DFT results

rhombohedral Sc4CuGa3 [R-3m, No. 166] by r2SCAN -> E_hull 48 meV per atom, cohesive energy 4.13 eV atom⁻¹, DOS at the Fermi level 0.68 per eV per atom, Sommerfeld constant without mass enhancement 12.88 mJ/(mol K²), theoretical density 5.14 g/cm³
tetragonal Fe2Pt9Cu [P4/mmm, No. 123] by r2SCAN -> E_hull 0.0 meV per atom, cohesive energy 5.61 eV atom⁻¹, DOS at the Fermi level 0.76 per eV per atom, Sommerfeld constant without mass enhancement 21.4 mJ/(mol K²), theoretical density 18.32 g/cm³, ΔHf (incl. SOC) -0.230 eV atom⁻¹
TiCo2Au [P4/mmm] by r2SCAN -> E_hull 114 meV per atom, cohesive energy 4.56 eV atom⁻¹, DOS at the Fermi level 0.36 per eV per atom, Sommerfeld constant without mass enhancement 3.40 mJ/(mol K²), theoretical density 11.43 g/cm³, ΔHf (incl. SOC) -0.201 eV atom⁻¹
cubic VCoNiAl [F-43m, No. 216] by r2SCAN -> E_hull 33 meV per atom, cohesive energy 4.82 eV atom⁻¹, DOS at the Fermi level 0.81 per eV per atom, Sommerfeld constant without mass enhancement 7.64 mJ/(mol K²), theoretical density 6.78 g/cm³
Sc4Cu2AgGa [R-3m] by r2SCAN -> E_hull 24 meV per atom, cohesive energy 4.07 eV atom⁻¹, DOS at the Fermi level 0.67 per eV per atom, Sommerfeld constant without mass enhancement 12.72 mJ/(mol K²), theoretical density 5.53 g/cm³
tetragonal La2Pt4AuGe3 [P-4m2, No. 115] by r2SCAN -> E_hull 60 meV per atom, cohesive energy 5.49 eV atom⁻¹, DOS at the Fermi level 0.45 per eV per atom, Sommerfeld constant without mass enhancement 10.7 mJ/(mol K²), theoretical density 12.26 g/cm³, ΔHf (incl. SOC) -0.912 eV atom⁻¹
orthorhombic CaAg6Zn6 [Immm, No. 71] by r2SCAN -> E_hull 0.0 meV per atom, cohesive energy 2.32 eV atom⁻¹, DOS at the Fermi level 0.30 per eV per atom, Sommerfeld constant without mass enhancement 9.4 mJ/(mol K²), theoretical density 8.26 g/cm³
tetragonal ordered LaPt2Sn0.5Si1.5 [P-4m2, No. 115] by r2SCAN -> E_hull 49 meV per atom, cohesive energy 5.88 eV atom⁻¹, DOS at the Fermi level 0.54 per eV per atom, Sommerfeld constant without mass enhancement 6.40 mJ/(mol K²), theoretical density 10.82 g/cm³, ΔHf (incl. SOC) -1.077 eV atom⁻¹
orthorhombic Ti3Sb [Pmmn, No. 59] by r2SCAN -> E_hull 61 meV per atom, cohesive energy 4.53 eV atom⁻¹, DOS at the Fermi level 0.77 per eV per atom, Sommerfeld constant without mass enhancement 7.24 mJ/(mol K²), theoretical density 6.18 g/cm³, ΔHf (incl. SOC) -0.381 eV atom⁻¹
hexagonal Y5Sn3Se [P63/mcm, No. 193] by r2SCAN -> E_hull 0.0 meV per atom, cohesive energy 4.86 eV atom⁻¹, DOS at the Fermi level 0.52 per eV per atom, Sommerfeld constant without mass enhancement 10.98 mJ/(mol K²), theoretical density 6.03 g/cm³, ΔHf (incl. SOC) -1.200 eV atom⁻¹
tetragonal MgVNi2 [P4/mmm, No. 123] by r2SCAN -> E_hull 72 meV per atom, cohesive energy 4.04 eV atom⁻¹, DOS at the Fermi level 0.63 per eV per atom, Sommerfeld constant without mass enhancement 5.96 mJ/(mol K²), theoretical density 6.01 g/cm³
TiNb14Cr [Cmmm] by r2SCAN -> E_hull 41 meV per atom, cohesive energy 6.10 eV atom⁻¹, DOS at the Fermi level 1.18 per eV per atom, Sommerfeld constant without mass enhancement 44.6 mJ/(mol K²), theoretical density 8.20 g/cm³